DFT results

With r²SCAN, we obtain for HfMnPt₂ (Fm-3m, #225) a cell volume V of 268.5 Å³ and a number of formula units Z of 4.